Crystal & Space group & Theory & Result \\
\hline
ZrS (zirconium monosulfide) & P6$_3$/mmc & revPBE & volume of the unit cell 71.43 Å³; number of formula units Z 2 \\
NaP (sodium monophosphide) & P2$_1$/c & r²SCAN & volume of the unit cell (16 atoms) 330.9 Å³ \\
CdLiPSe$_4$ & I$\bar{4}$ & GGA-PBEsol & volume of the unit cell 367.3 Å³; number of atoms in the cell 14 \\
HfMo3N2 & P4mm & GGA-PBEsol & volume of the unit cell (Z = 1) 73.71 Å³ \\